Simulation summary

non-crystalline N$_{57.14}$Si$_{42.86}$, substitutional Cr impurity at the Si site
functional: HSE06
remark: this method missed its lab check in oxides; a learned potential made the glass
site-to-site standard deviation of the vertical transition level (0 → -1) relative to the valence band maximum: 0.53 eV
site-to-site standard deviation of the vertical transition level (-1 → 0) relative to the valence band maximum: 0.51 eV
site-to-site standard deviation of the vertical transition level (-2 → -1) relative to the valence band maximum: 0.36 eV